Simulation summary

Calculations on YSc6InN8 (space group C2/m) with PET-OMat-S+D3(BJ) (machine-learned potential) yield an E_form of -1.8 eV/atom.
With r2SCAN+rVV10, we obtain for spinel Y2CdSe4 (space group Fd-3m) a density of 5.05 g/cm^3, an E_compound − E_competing phases of 3 meV per atom and a cohesive energy per atom of 4.74 eV/atom.
With PBEsol, we obtain for Pt2NiAl3 (space group R3m) (+0.5% biaxial strain in the (11-20) plane) an average DOS within approximately ±0.2 eV of the Fermi level of 0.466 states/eV per atom, an energy difference ΔE with respect to the unstrained lattice of 0.222 meV per atom and a mean in-plane stress (negative in compression) of 0.463 GPa.
Calculations on ZrTaRu2 (space group Fm-3m) with r²SCAN yield a CIELAB lightness L* of 76, a colour parameter a* of -1, a b* coordinate in CIELAB colour space of -2 and a CIELAB chroma C* of 3.
Calculations on CsScP2Se3S4 (space group C2) with r2SCAN+rVV10 yield an effective mass of electrons of 0.69 m0.
With r²SCAN, we obtain for Hf5NbRu4 (space group P4/mmm) a C_abs/V of a small sphere in water (400–700 nm) of 13 μm²/μm³ and a C_abs/V of a small sphere in water (700–1350 nm) of 4.8 μm²/μm³.
With r2SCAN+rVV10, we obtain for a-Zr–Mg–La–O–N (24.7 at.% Zr, 12.5 at.% Mg, 6.1 at.% La, 28.4 at.% O and 28.4 at.% N) (remark: a learned potential made the glass) an ε_∞ of 5.65 and a static dielectric constant of 24.5.
With r²SCAN, we obtain for TaNbV25N27 (space group P-6m2) a density of 6.82 g/cm^3, an E_compound − E_competing phases of 18 meV per atom, a cohesive energy per atom of 6.15 eV/atom and an electronic DOS g(E_F) of 0.10 per eV per atom.